DFT results

We ran r2SCAN with HSE06 band edges on a titanium antisite on the strontium site (Ti(Sr)) in SrTiO₃ (strontium titanate) in R-3c, #167 (remark: further charges may be stable; By its imaginary polar vibration the perfect crystal would distort at 0 K, and these numbers are for the undistorted form) and found that its (+2/+1) double donor level above the valence band is 2.70 eV.
We ran PBE0 on nitrogen substituting for oxygen paired with titanium substituting for gallium (N(O)–Ti(Ga)) in β-gallium oxide in C2/m, #12 (remark: N_O–Ti_Ga(+5) may not be converged; N_O–Ti_Ga(+4) may not be converged; the host may rearrange around N_O–Ti_Ga(+5)) and found that its (+5/+4) transition level above the valence band is 0.89 eV.
We ran r2SCAN+rVV10 with HSE06 band edges on tin substituting for indium (Sn(In)) in AgInTeSe in Cc, #9 and found that its (+1/0) donor level above the valence band is 0.91 eV and its (+1/0) donor level below the conduction band is 0.02 eV.
When a selenium antisite on the sulfur site (Se(S)) in ordered Sb₂Se₀.₇₅S₂.₂₅ in P-1, #2 (2i site at (0.06, 0.06, 0.38)) is calculated with r2SCAN+rVV10 with HSE06 band edges, the (+2/0) transition level above the valence band is 0.09 eV, the (+2/0) transition level below the conduction band is 1.59 eV, the (0/−2) transition level above the valence band is 1.47 eV and the (0/−2) transition level below the conduction band is 0.21 eV.
We ran r2SCAN with HSE06 band edges on fluorine substituting for sulfur (F(S)) in ordered AgIn₀.₅Ga₀.₅S₂ in I-4, #82 and found that its (+1/−1) transition level above the valence band is 1.46 eV and its (+1/−1) transition level below the conduction band is 0.37 eV.
We ran hybrid DFT (HSE06) on Li on Hg's site in Ag2HgSiS4 in Pmn21 and found that its (0/−1) acceptor level above the valence band is 0.07 eV and its (0/−1) acceptor level below the conduction band is 1.58 eV.
We ran DFT (r2SCAN) on Mo on In's site in amorphous In2O3 (mean over sites) (remark: the same calculation in HSE06 failed its lab check; a learned potential made the glass) and found that its (+3/+2) triple donor level above the valence band is 1.34 eV.
We ran DD-RSH-CAM on nitrogen substituting for oxygen (N(O)) in Ba₂InTaO₆ (barium indium tantalate) in Fm-3m, #225 (remark: further charges may be stable) and found that its (0/−1) acceptor level above the valence band is 2.82 eV and its (0/−1) acceptor level below the conduction band is 4.33 eV.
We ran DFT (r2SCAN) on Sn on Hf's site next to interstitial H in monoclinic HfO2 in P21/c and found that its (+1/−1) transition level above the valence band is 3.23 eV and its (−1/−3) transition level above the valence band is 3.93 eV.
When lead substituting for silicon (Pb(Si)) in α-quartz silica is calculated with r2SCAN with HSE06 band edges, the (+1/0) donor level above the valence band is 1.22 eV, the (+1/0) donor level below the conduction band is 6.56 eV, the (0/−1) acceptor level above the valence band is 4.62 eV, the (0/−1) acceptor level below the conduction band is 3.16 eV, the (−1/−2) double acceptor level above the valence band is 5.20 eV and the (−1/−2) double acceptor level below the conduction band is 2.58 eV.
We ran hybrid DFT (HSE06) on magnesium substituting for sodium (Mg(Na)) in Na₈Ga₂O₇ in P2₁/c, #14 (at (-0.0, 0.23, 0.13) on a 4e lattice site) (remark: further charges may be stable) and found that its (+1/0) donor level above the valence band is 3.90 eV and its (+1/0) donor level below the conduction band is 0.07 eV.
When a platinum interstitial (Ptᵢ) in glassy La₁₈.₁₈O₆₃.₆₄Si₁₈.₁₈ (site-to-site average) is calculated with hybrid DFT (HSE06) (remark: this method failed its lab check; a learned potential made the glass), the (+1/0) donor level above the valence band is 2.30 eV, the (+1/0) donor level below the conduction band is 3.53 eV, the (0/−1) acceptor level above the valence band is 4.84 eV and the (0/−1) acceptor level below the conduction band is 0.99 eV.
We ran hybrid DFT (HSE06) on O vacancy in La3NbO7 in Cmcm (site 16h at 0.12 0.31 0.53) (remark: further charges may be stable; The perfect crystal gains by a distortion that a defect or a carrier set off in another calculation, so it is probably unstable at 0 K, and these numbers are for the undistorted form) and found that its (+2/+1) double donor level above the valence band is 3.79 eV and its (+2/+1) double donor level below the conduction band is 0.56 eV.
We ran r2SCAN+rVV10 with HSE06 band edges on lanthanum substituting for calcium (La(Ca)) in C₁₂H₁₆CaK₂N₁₂O₁₆ in C2/m, #12 (remark: further charges may be stable) and found that its (+1/0) donor level above the valence band is 4.62 eV and its (+1/0) donor level below the conduction band is 1.59 eV.
When manganese substituting for tin (Mn(Sn)) in Sr₆SnO₈ in Fm-3m, #225 is calculated with r2SCAN with HSE06 band edges (remark: further charges may be stable), the (+2/+1) double donor level above the valence band is 0.40 eV, the (+2/+1) double donor level below the conduction band is 3.56 eV, the (+1/0) donor level above the valence band is 0.77 eV and the (+1/0) donor level below the conduction band is 3.20 eV.
We ran hybrid DFT (HSE06) on a gallium vacancy defect paired with a hydrogen interstitial (Vac(Ga)–Hᵢ) in ZB gallium arsenide (remark: v_Ga–H_i can rearrange into a lower defect) and found that its (0/−1) acceptor level above the valence band is 0.22 eV, its (0/−1) acceptor level below the conduction band is 1.13 eV, its (−1/−2) double acceptor level above the valence band is 0.43 eV and its (−1/−2) double acceptor level below the conduction band is 0.92 eV.
We ran DD-RSH-CAM on a hydrogen interstitial (Hᵢ) in 2H-YCuO₂ in P6₃/mmc, #194 and found that its (+1/0) donor level above the valence band is 2.31 eV, its (+1/0) donor level below the conduction band is 2.70 eV, its (0/−1) acceptor level above the valence band is 2.97 eV and its (0/−1) acceptor level below the conduction band is 2.04 eV.
When a Ho substitutional on Ag in monoclinic K$_2$AgAs$_3$Se$_6$ in No. 14 is calculated with r2SCAN+rVV10 with HSE06 band edges (remark: further charges may be stable; 4f levels left out), the (+2/0) transition level above the valence band is 0.72 eV and the (+2/0) transition level below the conduction band is 1.41 eV.
We ran hybrid DFT (HSE06) on Se on As's site in Cd2SiAs4 in Pnma (site 4c at 0.1 0.25 0.96) (remark: further charges may be stable) and found that its (+1/0) donor level above the valence band is 0.76 eV and its (+1/0) donor level below the conduction band is 0.02 eV.
When Ga on Si's site next to Si on C's site in 4H-SiC in P63mc is calculated with DFT (r2SCAN) (remark: Ga_Si–Si_C can rearrange into a lower defect), the (0/−1) acceptor level above the valence band is 1.08 eV.
We ran PBE0 on scandium substituting for magnesium (Sc(Mg)) in periclase (magnesium oxide) and found that its (+1/0) donor level above the valence band is 6.65 eV.
When a boron vacancy defect (Vac(B)) in Ag₂GaBSe₄ in I-4, #82 is calculated with hybrid DFT (HSE06), the (−1/−2) double acceptor level above the valence band is 0.82 eV, the (−1/−2) double acceptor level below the conduction band is 1.11 eV, the (−2/−3) triple acceptor level above the valence band is 1.22 eV and the (−2/−3) triple acceptor level below the conduction band is 0.71 eV.
We ran PBE0 on yttrium substituting for aluminum paired with an aluminum vacancy defect (Y(Al)–Vac(Al)) in alpha-alumina (remark: Y_Al–v_Al can rearrange into a lower defect) and found that its (0/−1) acceptor level above the valence band is 1.74 eV and its (−1/−3) transition level above the valence band is 2.35 eV.
When V on In's site in wolframite-type InVO4 in P2/c is calculated with DD-RSH-CAM (remark: further charges may be stable), the (+2/+1) double donor level above the valence band is 1.64 eV and the (+2/+1) double donor level below the conduction band is 2.23 eV.